Calculated properties

With r²SCAN, we obtain for Ag₃F₁₂Li₄Rb (space group Im3̄) a minimum Ag–F interatomic distance of 2.05 angstrom, a minimum Li–F interatomic distance of 2.05 angstrom and a minimum Rb–F interatomic distance of 2.81 angstrom. Calculations on Au₃Ni (space group I4/mmm) with r²SCAN yield a minimum Ni–Au interatomic distance of 2.80 angstrom and a nearest-neighbour spacing d(Au–Au) of 2.81 angstrom. With r²SCAN, we obtain for AuLiO₈Yb₄ (space group Cmmm) a minimum Li–O interatomic distance of 1.89 angstrom, a minimum Au–O interatomic distance of 1.96 angstrom and a minimum Yb–O interatomic distance of 2.23 angstrom. Calculations on SrInAs (space group Pnma) with r²SCAN+rVV10 yield a minimum In–As interatomic distance of 2.67 angstrom and a minimum Sr–As interatomic distance of 3.15 angstrom. With r²SCAN+rVV10, we obtain for Cl₃SZr (space group P2/c) a nearest-neighbour spacing d(S–S) of 2.06 angstrom and a minimum Zr–Cl interatomic distance of 2.34 angstrom. With r²SCAN, we obtain for FeIr₄Ti₅ (space group P4/mmm) a minimum Ti–Fe interatomic distance of 2.56 angstrom and a minimum Ti–Ir interatomic distance of 2.68 angstrom. Calculations on CaUSi2O7 (space group C2) with r²SCAN+U yield a minimum Si–O interatomic distance of 1.63 angstrom, a minimum U–O interatomic distance of 2.25 angstrom and a minimum Ca–O interatomic distance of 2.31 angstrom. With r²SCAN, we obtain for ZrVSn (space group I4/mmm) a minimum V–Sn interatomic distance of 2.81 angstrom and a minimum Zr–Sn interatomic distance of 2.91 angstrom. With r²SCAN, we obtain for RbCoUS3 (space group Cmcm) a minimum Co–S interatomic distance of 2.27 angstrom, a minimum U–S interatomic distance of 2.71 angstrom and a minimum Rb–S interatomic distance of 3.34 angstrom. Calculations on B₂Fe₅MnSc₂ (space group P4/mbm) with r²SCAN yield a minimum Fe–B interatomic distance of 2.15 angstrom, a minimum Mn–Fe interatomic distance of 2.53 angstrom and a minimum Sc–B interatomic distance of 2.55 angstrom. Calculations on CrF₆K₂Mg (space group I4/mmm) with r²SCAN+U yield a minimum Mg–F interatomic distance of 1.96 angstrom, a minimum Cr–F interatomic distance of 1.99 angstrom and a minimum K–F interatomic distance of 2.82 angstrom. Calculations on Ag₄CaGaIn₂ (space group R3̄m) with r²SCAN yield a minimum Ag–Ga interatomic distance of 2.66 angstrom, a minimum Ag–In interatomic distance of 2.74 angstrom and a minimum Ca–Ag interatomic distance of 3.21 angstrom.